First-principles data

Formula	Space group	Case	Method	Remark	Result	experimental value
TaCrP	P-62m	-	r²SCAN	-	total magnetic moment per atom 0.00 μB/atom	-
Ca3SiN3F	C2/c	(001) face, outermost layer CaF, subsurface N	r²SCAN	The ionisation energy lies outside the usual range, so it may be wrong	Δz of surface F (positive away from the slab center) -0.27 angstrom; Δz of surface Ca (positive away from the slab center) -0.13 angstrom	-
VCo2Ir	P4/mmm	-	r²SCAN	-	bare conduction-electron plasma energy Ep 4.54 eV; minimum unscreened ħω_p over polarizations 4.47 eV; fraction of incident sunlight absorbed by an opaque specimen 33 %; daylight transmittance of a 10 nm film 8 %; width of the photon-energy range with hyperbolic dispersion 0.00 eV; ⟨ε2^inter⟩ (800–2500 nm) 54	-
LaPd6As4	P-6m2	-	r²SCAN	-	average La Bader charge 1.61 e; average Pd Bader charge -0.16 e; average As Bader charge -0.17 e	-
InAl2NAs2	P3m1	+1.5% biaxial strain in the (0001) plane	r²SCAN	-	strain energy Es 5.054 meV per atom; ⟨σ∥⟩ (tension positive) 2.654 GPa	-
ScV2B6	P6/mmm	P6/mmm ordering, 50% unlike pairs	OFR2	-	density of states N(E) averaged over approximately EF ± 0.4 eV 0.316 states/eV per atom	-
C2H4BrN3	P21/c	-	r²SCAN+rVV10	-	modulus of elasticity in shear 7.2 GPa; E-modulus 18.9 GPa; negative ratio of transverse to axial strain 0.31; density ρ 2.15 g/cm³; bulk modulus of elasticity 14.6 GPa; Ranganathan–Ostoja-Starzewski anisotropy index 3.2	-
tantalum monoboride	Cmcm	-	CHGNet 0.3.0 (machine-learned potential)	without LO-TO splitting	maximum zone-center phonon frequency (no LO-TO splitting) 336 cm-1	-
Pd2Si	P-62m	-	r²SCAN	-	αV/3 at 100 K 9.6 ×10⁻⁶ K⁻¹; αV/3 at 200 K 12.5 ×10⁻⁶ K⁻¹; αV/3 at 300 K 13.4 ×10⁻⁶ K⁻¹; αV/3 at 400 K 13.8 ×10⁻⁶ K⁻¹; αV/3 at 500 K 13.9 ×10⁻⁶ K⁻¹; αV/3 at 700 K 14.1 ×10⁻⁶ K⁻¹	linear thermal expansion coefficient 15.5 10⁻⁶/K
VAg	P21/m	-	r²SCAN	doubtful	density of states N(E) averaged over approximately EF ± 0.2 eV 0.675 states/eV per atom; average Fermi velocity 3.759 10⁵ m/s	-
La8ScIn2	Immm	-	r²SCAN	-	stiffness coefficient c44 12.2 GPa; stiffness coefficient c55 16.6 GPa; stiffness coefficient c66 23.4 GPa	-
YAuSe2	Ama2	-	HSE	-	calculated Eg 1.55 eV	-
Fe(N2H4)(PO4)	Pccn	-	r²SCAN	-	nearest-neighbour N–H distance 1.02 angstrom; nearest-neighbour P–O distance 1.53 angstrom; nearest-neighbour Fe–O distance 1.97 angstrom	-
YCo3Ga2	P6/mmm	-	r²SCAN	-	g(EF) 0.56 per eV per atom	-
rock-salt barium monosulfide	-	-	HSE	-	formation energy from the elements -2.31 eV/atom	formation enthalpy -443.5 kJ/mol (NaCl type, 298 K)
MgNiF4	I41md	at 300 K	r²SCAN+U	-	median mean free path of heat-carrying phonons 27 nm; κ-weighted median phonon speed 3.3 km/s; median heat-carrier lifetime 7.8 ps	-
KTaO2F	P3121	-	r²SCAN, from the optical spectrum	-	plasma frequency ωp of the free electrons 3.71 eV	-
K2PbBr6	P21/c	-	r²SCAN+rVV10	-	mean Bader atomic volume of potassium 22.1 Å^3; mean Bader atomic volume of lead 18.5 Å^3; mean Bader atomic volume of bromine 38.8 Å^3	-
a-Ta0.62Zr0.27Si0.06Ba0.05O2.26	-	-	r²SCAN+rVV10	a learned potential made the glass; this method failed its lab check; its conductivities tend to be low	κAF at 300 K 0.679 W/m·K; Dth at 300 K 0.309 mm²/s	-
Zr5Ga2Sb	I4/mcm	-	r²SCAN	-	number of electrons in occupied 5s states per Sb atom 1.4; centroid of the occupied Sb 5s PDOS (EF = 0) -10.20 eV; number of electrons in occupied 5p states per Sb atom 3.6; centroid of the occupied Sb 5p PDOS (EF = 0) -3.55 eV	-
MnTaV2O8	Cmmm	(100) surface, ending in 2 O over MnTaV2O4	r²SCAN	-	Δz of surface O (positive away from the slab center) 0.13 angstrom	-
Sr3NiGe2O8	P-3m1	-	r²SCAN+U	-	electric field gradient Vzz at Ni 0.012 ×10²¹ V/m²; Ni quadrupolar asymmetry parameter ηQ 0.82; magnitude of e²qQ/h at the Ni site 0.049 MHz; highest pure quadrupole resonance frequency of nickel 0.027 MHz; electric field gradient Vzz at Ge -7.91 ×10²¹ V/m²; Ge quadrupolar asymmetry parameter ηQ 0.01	-
amorphous Si4O5N2	-	W on Si's site, mean over sites	HSE	this method failed its lab check in oxides; a learned potential made the glass; HSE06 spreads holes too much in silica	U_eff = E(q+1) + E(q−1) − 2E(q) at q = +1 1.77 eV; U_eff = E(q+1) + E(q−1) − 2E(q) at q = 0 1.39 eV	-
GdAcV2O8	I-4m2	-	r²SCAN	-	ΔE_hull 29 meV per atom; crystal binding energy relative to isolated atoms 6.54 eV/atom; density ρ 5.65 g/cm³; heat of formation with spin-orbit effects included -3.241 eV/atom	-